- cubic gadolinium sesquioxide (111) surface, top layer 3 O, then 3 O and 3 O: r2SCAN moment within spheres of topmost atoms (Gd) 6.82 μB
- SbTeSe in C2/m, monoclinic, at T = 300 K: r2SCAN+rVV10 lattice thermal conductivity within one 100 nm grain (a) 0.64 W/(m K), lattice thermal conductivity within one 100 nm grain (b) 1.6 W/(m K), lattice thermal conductivity within one 100 nm grain (c) 0.57 W/(m K)